Compound & Space group & Case & Method & Result & experiment \\
\hline
cubic intermetallic V3Co & Pm-3n & under biaxial strain of +1% in the (110) plane & r²SCAN+rVV10 & density of electronic states g(E) within roughly 0.2 eV on either side of the Fermi level 0.650 states/eV per atom; strain energy 3.094 meV atom⁻¹; mean biaxial stress (tension positive) 4.037 GPa & - \\
orthorhombic intermetallic Hf9PdZn3Pb & Amm2 & pair: Pb Zn & a learned potential & ML-potential energy change for the most favourable interchange of two atoms (ML-relaxed cells, not DFT-relaxed) -0.05 eV; lowest alternative site-ordering energy with the crystal as zero, by MLIP on cells optimised with the MLIP and not DFT (smallest cells, or any cell when clearly below zero) 15 meV atom⁻¹ & - \\
monoclinic YBiO4 (yttrium bismuth oxide) & P21/c & - & r2SCAN & modulus of rigidity 78.4 GPa; modulus of elasticity in tension 202 GPa & - \\
wadsleyite (dimagnesium silicate) & Imma & - & r2SCAN & bulk modulus B0 172 GPa & bulk modulus 174 GPa (β, 298 K) \\
monoclinic intermetallic Y2Ru2In3 & C2/m & - & r2SCAN & atomic volume 22 A^3/atom & - \\
Tl3PS4 & Pnma & - & r²SCANh & heat of formation -0.5 eV/atom & - \\
tetragonal Ag2AlBO4 & I-4 & (1 0 1) face, terminated by Ag over O and, on the other side, terminated by BO over O & r2SCAN & mean E_surf 0.61 J/m^2; energy of occupied surface states above the valence band maximum 0.22 eV; depth of empty surface states below the conduction band minimum 0.30 eV; directionally averaged mean tensile surface stress f 0.3 N/m & - \\
Sr2Pd3PtGe4 & P-4m2 & - & r2SCAN & mean Bader charge on strontium atoms 1.42 e; mean Bader charge on palladium atoms -0.70 e; mean Bader charge on platinum atoms -0.96 e; mean Bader charge on germanium atoms 0.05 e & - \\
rhombohedral cobalt metastannate (CoSnO3) & R3c & - & HSE06 & calculated energy band gap 2.3 eV & - \\
tetragonal intermetallic ScVSn & P4/nmm & - & r2SCAN & mean Bader charge on scandium atoms 1.47 e; mean Bader charge on vanadium atoms 0.40 e; mean Bader charge on tin atoms -1.87 e & - \\
tetragonal Cs2N3I & P4/mbm & - & PBEsol & atomic volume 29 A^3/atom & - \\
tetragonal MgCoF4 (magnesium cobalt fluoride) & I-42m & - & r²SCAN+U & mean Bader charge on magnesium atoms 1.81 e; mean Bader charge on cobalt atoms 1.56 e; mean Bader charge on fluorine atoms -0.84 e & - \\
hematophanite (Pb4Fe3O8Cl) & - & - & r²SCAN+U & electron effective mass m* 2.50 m_0 & - \\
hexagonal intermetallic MnFe3 & P63/mmc & (10-11) face, terminated by 2 Fe over 2 Fe and, on the other side, terminated by MnFe over MnFe & r2SCAN & mean E_surf 2.19 J/m^2; directionally averaged mean tensile surface stress f 0.4 N/m & - \\
SrLa3Ru & Cmmm & - & r2SCAN & Ru NQCC (absolute value) 12.9 MHz; highest zero-field quadrupole resonance frequency of the Ru nuclei 3.86 MHz & - \\
monoclinic intermetallic La7IrPt4 & Cm & - & r2SCAN & NN La–Ir separation 2.87 Å; NN La–Pt separation 2.94 Å & - \\
trigonal GaSiAsSe & P-3m1 & - & vdW-DF3-opt2 & atomic volume 24 A^3/atom & - \\
monoclinic CuTi2O5 (copper titanium oxide) & C2/c & - & r2SCAN & lattice vibrational free energy at 50 K 69 meV atom⁻¹; lattice vibrational free energy at 100 K 68 meV atom⁻¹; lattice vibrational free energy at 200 K 60 meV atom⁻¹; lattice vibrational free energy at 298 K 46 meV atom⁻¹; lattice vibrational free energy at 600 K -35 meV atom⁻¹; lattice vibrational free energy at 1000 K -197 meV atom⁻¹ & - \\
Cu2PtSi & I4/mcm & - & r2SCAN & atomic volume 13 A^3/atom & - \\
tetragonal intermetallic BaIn4Sn2 & P42/mnm & - & r2SCAN & bulk modulus B0 38 GPa & - \\
cubic Fr2NaInBr6 (francium sodium indium bromide) & Fm-3m & - & r²SCAN+rVV10 & modulus of rigidity 12.5 GPa; modulus of elasticity in tension 31.3 GPa; Poisson coefficient 0.26; mass density 5.16 g/cm^3; incompressibility K 21.5 GPa; A^U 0.13 & - \\
MnRu2 & C2/m & - & r²SCAN+SOC & magneto-crystalline anisotropy energy density K_MCA 1.52 MJ/m³; magnetocrystalline anisotropy energy 0.38 meV per magnetic atom & - \\
TlCr5Se8 & C2/m & - & HSE06 & calculated smallest direct gap 1.06 eV & - \\
Rb2PtH2 & R-3m & - & r²SCAN+rVV10 & heat of formation -0.3 eV/atom & - \\